First-principles data

r2SCAN+rVV10 predicts that alpha-TiPt has a unit cell volume of 61.24 Å³ and a number of atoms in the cell of 4.